Within DFT-r2SCAN, AlTiNbO6 in P42nm is found to have a maximum clamped-ion Pockels coefficient of 0.48 pm/V.